* Zr$_4$SiGe [Imma, no. 74]: PBEsol cell volume (24 atoms) 462.9 Å³
* InGaBi2 [P-4m2]: PET-OMat-S (machine-learned potential) cell volume 148.4 Å³, number of formula units Z 1
* MgHg$_2$Cd$_2$Te$_5$ [R3m, no. 160]: r2SCAN+rVV10 cell volume (hexagonal axes) 1032 Å³, number of formula units Z 3, volume per atom 34.41 Å³
* LiFe$_2$IO$_6$ [R3, no. 146]: HISS cell volume (hexagonal axes) 341.8 Å³, number of atoms in the cell 30
* ZnCd$_3$Se$_4$ [Amm2, no. 38]: HSE06 cell volume 462.0 Å³, number of atoms in the cell 16
* Ta$_3$Au$_2$ [I4/mmm, no. 139]: PET-OMAD-S (machine-learned potential) cell volume 172.0 Å³, number of formula units Z 2
* Cd3HgTe4 [P-43m]: Stillinger-Weber (force field) cell volume 271.3 Å³, number of formula units Z 1, volume per atom 33.91 Å³
* Li$_2$H$_6$S$_3$O [Cm, no. 8]: rVV10 cell volume (Z = 2) 331.4 Å³